DFT results

At the SCAN level, CrRh (R-3m) (remark: not the ground state; doubtful: it includes the strain energy of another functional's geometry) shows a structural energy difference relative to the Pmma form of 150.8 meV per atom.